Calculated properties

formula, symmetry, method, remark, result
MgSe8Ti4, R-3m, DFT-r2SCAN, -, distance to the convex hull 20 meV/atom; energy of cohesion 4.46 eV per atom; total DOS at the Fermi energy 0.47 per eV per atom; bare Sommerfeld coefficient 14.6 mJ/(mol K²); ρ 4.84 g/cm3
C4La2Mn, Ibam, DFT-r2SCAN, -, distance to the convex hull 66 meV/atom; energy of cohesion 6.19 eV per atom; total DOS at the Fermi energy 0.39 per eV per atom; bare Sommerfeld coefficient 6.44 mJ/(mol K²); ρ 5.73 g/cm3
Dy2PbPd2, P4/mbm, DFT-r2SCAN, 4f levels left out, distance to the convex hull 0.0 meV/atom; total DOS at the Fermi energy 0.51 per eV per atom; bare Sommerfeld coefficient 6.05 mJ/(mol K²); ρ 11.17 g/cm3; formation energy per atom including spin-orbit coupling -0.921 eV per atom
Ba4Cu6F19, I23, DFT-r2SCAN, -, distance to the convex hull 21 meV/atom; energy of cohesion 4.44 eV per atom; total DOS at the Fermi energy 0.24 per eV per atom; bare Sommerfeld coefficient 16.2 mJ/(mol K²); ρ 5.15 g/cm3
CuGe2Sr3, Pnma, DFT-r2SCAN, -, distance to the convex hull 46 meV/atom; energy of cohesion 3.36 eV per atom; total DOS at the Fermi energy 0.59 per eV per atom; bare Sommerfeld coefficient 8.34 mJ/(mol K²); ρ 4.50 g/cm3
Ba7Pd2In2, Cmmm, DFT-r2SCAN, -, distance to the convex hull 79 meV/atom; energy of cohesion 2.88 eV per atom; total DOS at the Fermi energy 0.90 per eV per atom; bare Sommerfeld coefficient 23.3 mJ/(mol K²); ρ 5.00 g/cm3
AlPt3Si4Y2, P-4m2, DFT-r2SCAN, -, distance to the convex hull 9 meV/atom; energy of cohesion 5.82 eV per atom; total DOS at the Fermi energy 0.26 per eV per atom; bare Sommerfeld coefficient 6.1 mJ/(mol K²); ρ 8.73 g/cm3; formation energy per atom including spin-orbit coupling -1.063 eV per atom
Hf2PdZr, P4/mmm, DFT-r2SCAN, -, distance to the convex hull 47 meV/atom; energy of cohesion 5.97 eV per atom; total DOS at the Fermi energy 0.79 per eV per atom; bare Sommerfeld coefficient 7.40 mJ/(mol K²); ρ 11.41 g/cm3; formation energy per atom including spin-orbit coupling -0.345 eV per atom
GaZr2, P-62m, DFT-r2SCAN, -, distance to the convex hull 27 meV/atom; energy of cohesion 5.24 eV per atom; total DOS at the Fermi energy 0.67 per eV per atom; bare Sommerfeld coefficient 4.77 mJ/(mol K²); ρ 6.75 g/cm3
W2CoIr, P4/mmm, DFT-r2SCAN, -, distance to the convex hull 100 meV/atom; energy of cohesion 7.00 eV per atom; total DOS at the Fermi energy 0.42 per eV per atom; bare Sommerfeld coefficient 3.92 mJ/(mol K²); ρ 18.28 g/cm3; formation energy per atom including spin-orbit coupling -0.046 eV per atom
Ir5Si3Zr2, Cmc21, DFT-r2SCAN, -, distance to the convex hull 87 meV/atom; energy of cohesion 7.04 eV per atom; total DOS at the Fermi energy 0.35 per eV per atom; bare Sommerfeld coefficient 8.4 mJ/(mol K²); ρ 13.49 g/cm3; formation energy per atom including spin-orbit coupling -0.920 eV per atom
Th2CH2, P-3m1, DFT-r2SCAN, -, distance to the convex hull 0.0 meV/atom; energy of cohesion 5.47 eV per atom; total DOS at the Fermi energy 0.22 per eV per atom; bare Sommerfeld coefficient 2.65 mJ/(mol K²); ρ 9.98 g/cm3; formation energy per atom including spin-orbit coupling -0.641 eV per atom
Ti5InBi2, I4/mcm, DFT-r2SCAN, -, distance to the convex hull 24 meV/atom; energy of cohesion 4.03 eV per atom; total DOS at the Fermi energy 0.82 per eV per atom; bare Sommerfeld coefficient 15.52 mJ/(mol K²); ρ 8.23 g/cm3; formation energy per atom including spin-orbit coupling -0.201 eV per atom
Ir2LaPtY2Zn3, Amm2, DFT-r2SCAN, -, distance to the convex hull 19 meV/atom; energy of cohesion 4.86 eV per atom; total DOS at the Fermi energy 0.49 per eV per atom; bare Sommerfeld coefficient 10.44 mJ/(mol K²); ρ 10.23 g/cm3; formation energy per atom including spin-orbit coupling -0.781 eV per atom
CaZn11Ge, C2/m, DFT-r2SCAN, -, distance to the convex hull 102 meV/atom; energy of cohesion 1.80 eV per atom; total DOS at the Fermi energy 0.24 per eV per atom; bare Sommerfeld coefficient 7.3 mJ/(mol K²); ρ 6.73 g/cm3
Ge2NOSr6, Fm-3m, r2SCAN+rVV10, -, distance to the convex hull 6 meV/atom; energy of cohesion 3.93 eV per atom; total DOS at the Fermi energy 0.53 per eV per atom; bare Sommerfeld coefficient 12.6 mJ/(mol K²); ρ 4.47 g/cm3